{"compound": "CuScOS", "space_group": "P4/nmm", "method": "r²SCAN", "total spin moment [μB per formula unit]": 0.00}
{"compound": "Co2Mn", "space_group": "P-3m1, #164", "method": "r²SCAN", "total spin moment [μB per formula unit]": 7.22}
{"compound": "RuZrSi2", "space_group": "Cmcm, #63", "method": "r²SCAN", "total spin moment [μB per formula unit]": 0.00}
{"compound": "ZnCoO2", "space_group": "Cm, #8", "method": "LDA", "total spin moment [μB per formula unit]": 0.00}
{"compound": "Sc2PbO2", "space_group": "I4/mmm, #139", "method": "r2SCAN+rVV10", "total spin moment [μB per formula unit]": 0.00}
{"compound": "SnCrSeO4", "space_group": "P21, #4", "method": "r2SCAN+U+rVV10", "remark": "the magnetic order is undecided", "total spin moment [μB per formula unit]": 0.00}
{"compound": "TaSnLaO6", "space_group": "Pna21, #33", "method": "r2SCAN+rVV10", "total spin moment [μB per formula unit]": 0.00}
{"compound": "AuCeBr6", "space_group": "C2/m, #12", "method": "r2SCAN+rVV10", "total spin moment [μB per formula unit]": 0.00}